First-principles data

## CrRu₅Si₄ [P4/mmm, No. 123]
r2SCAN results
unit cell volume (Z = 1): 125.8 Å³
volume per atom: 12.58 Å³

## Li2CrF4 [Immm]
r2SCAN+U results
unit cell volume: 170.1 Å³
number of formula units Z: 2
volume per atom: 12.15 Å³

## MoPtTa₂ [P4/mmm, No. 123]
r2SCAN results
unit cell volume (Z = 1): 66.32 Å³

## AgBr₂Cs [Cmcm, No. 63]
r2SCAN results
unit cell volume (Z = 4): 550.7 Å³

## Al₃Cu₃Ru₂ [P6̄m2, No. 187]
SevenNet-l3i5 (machine-learned potential) results
unit cell volume: 117.5 Å³
number of atoms in the cell: 8
volume per atom: 14.68 Å³

## Ba2Ir2Al7Tl [P2/m]
PBEsol results
unit cell volume (12 atoms): 259.8 Å³

## C-type O₇Si₂Tm₂
r2SCAN results
unit cell volume (22 atoms): 276.3 Å³

## BaP₃ [P2₁/c, No. 14]
PET-MAD-S 1.6 (machine-learned potential) results
unit cell volume (Z = 4): 405.6 Å³

## Mn₂NRu [R3m, No. 160]
r2SCAN results
unit cell volume (hexagonal axes): 134.4 Å³
number of formula units Z: 3

## Au₃OsPd₈Sn₁₂ [P2/m, No. 10]
r2SCAN results
unit cell volume: 495.8 Å³
number of formula units Z: 1

## ordered Hf₀.₇₅Zr₀.₂₅S₂ [Pm, No. 6]
r2SCAN+D3(BJ) results
unit cell volume (12 atoms): 272.4 Å³
volume per atom: 22.70 Å³

## BGa₅N₆ [P3m1, No. 156]
GFN1-xTB (tight binding) results
unit cell volume: 138.6 Å³
number of atoms in the cell: 12

## Mg₆NZn₂ [Fm3̄m, No. 225]
PBEsol results
unit cell volume (Z = 4): 623.3 Å³

## Sn5PbO8 [P-1]
r2SCAN+rVV10 results
unit cell volume: 233.8 Å³
number of formula units Z: 1

## Ba₄Mn₃O₁₂Zr [R3̄m, No. 166]
PBE+U results
unit cell volume (hexagonal axes): 828.6 Å³
number of atoms in the cell: 60

## WCrP2 [P3m1]
PBE results
unit cell volume: 108.2 Å³
number of atoms in the cell: 8
volume per atom: 13.53 Å³

## KMgAs [P4/nmm]
PBE results
unit cell volume: 164.6 Å³
number of formula units Z: 2
volume per atom: 27.44 Å³

## KSrSb [P4/nmm]
r2SCAN+rVV10 results
unit cell volume (Z = 2): 259.5 Å³
volume per atom: 43.25 Å³

## AuIn₆Pd₃Pt₂ [Immm, No. 71]
optPBE-vdW results
unit cell volume (Z = 2): 452.3 Å³

## TaO3 [Pm-3m]
r2SCAN results
unit cell volume: 60.56 Å³
number of formula units Z: 1

## Ni₂O₇PbSn₂ [I4/mmm, No. 139]
r2SCAN results
remark: not the ground state
unit cell volume (24 atoms): 287.5 Å³

## C₂VW [Pmm2, No. 25]
PBE results
unit cell volume: 39.85 Å³
number of formula units Z: 1

## ScBi [P63/mmc]
MACE-MPA-0 (machine-learned potential) results
unit cell volume (8 atoms): 220.1 Å³
volume per atom: 27.51 Å³

## ordered Cs₀.₅Rb₀.₅PbBi [Imm2, No. 44]
HSE06 results
unit cell volume (12 atoms): 528.9 Å³
volume per atom: 44.08 Å³

## LiNi₃O₄ [I4/mmm, No. 139]
r2SCAN+U results
unit cell volume: 139.7 Å³
number of atoms in the cell: 16
volume per atom: 8.730 Å³

## LiSr2Pt2Al [Ibam]
r2SCAN results
unit cell volume: 555.1 Å³
number of formula units Z: 4
volume per atom: 23.13 Å³

## CMo₂N₂Nb [P3m1, No. 156]
PBE results
unit cell volume: 63.26 Å³
number of atoms in the cell: 6

## Ag₂GeHgS₄ [I4̄2m, No. 121]
PBEsol results
unit cell volume (16 atoms): 358.9 Å³

## GeRe₃ [I4/mmm, No. 139]
PBEsol results
unit cell volume (Z = 2): 115.5 Å³

## Al₂As₂GaP [Immm, No. 71]
AM05 results
unit cell volume: 210.2 Å³
number of formula units Z: 2

## AgIrRu₂ [C2/m, No. 12]
SevenNet-l3i5 (machine-learned potential) results
unit cell volume: 119.5 Å³
number of atoms in the cell: 8

## ordered Ba₀.₅Ca₀.₅Ta₀.₅Nb₀.₅O₃ [F4̄3m, No. 216]
MACE-MPA-0 (machine-learned potential) results
unit cell volume (40 atoms): 545.9 Å³